compound; symmetry; system; functional; result
Li2ZnSn; Fm-3m; holes; HSE06 + spin-orbit coupling; "thermopower S with 1e+18 carriers/cm³ at 300 K 1 uV/K; thermopower S with 1e+19 carriers/cm³ at 300 K 1 uV/K; thermopower S with 1e+20 carriers/cm³ at 300 K 1 uV/K; thermopower S with 1e+21 carriers/cm³ at 300 K 1 uV/K"
Pa2AsN2; P-3m1; -; r2SCAN; "volume-normalized absorption cross section of a small nanosphere in water (400–700 nm) 10 μm²/μm³; volume-normalized absorption cross section of a small nanosphere in water (700–1350 nm) 2.7 μm²/μm³"
Ba8Ni6N7; C2/c; (11-1) surface, ending in Ni (out of BaNi) over half a plane of Ba, Ba (out of BaNi) and N, from the bulk band edges; r2SCAN; surface ionisation energy 2.32 eV
V4Mo2In3C3; C2/c; -; r2SCAN; "shortest V–C distance 2.02 Å; shortest Mo–C distance 2.09 Å; shortest Mo–In distance 2.92 Å"
Y4SiBiSe2; P2/m; -; r2SCAN+rVV10; "centre of gravity of the occupied Bi 6p states with respect to the Fermi energy -2.70 eV; n(Se 4p) per atom summed over filled states 4.7; centre of gravity of the occupied Se 4p states with respect to the Fermi energy -4.67 eV"
Na2BiInO4; P2/m; -; r2SCAN; "average Bader charge of Na 0.87 e; average Bader charge of Bi 1.80 e; average Bader charge of In 1.87 e; average Bader charge of O -1.35 e"
niobium oxynitride; C2/m; -; r2SCAN; "energy above the ground-state hull 84 meV atom⁻¹; cohesive energy (E_coh) 6.59 eV/atom; density 5.07 g cm⁻³"
MnFeGe; Pmmn; at 2 GPa; LDA; "density of states N(E) averaged over approximately EF ± 0.2 eV 0.696 states/eV per atom; spin polarization ratio near the Fermi energy -36.18 %; largest on-site spin moment 2.665 μB"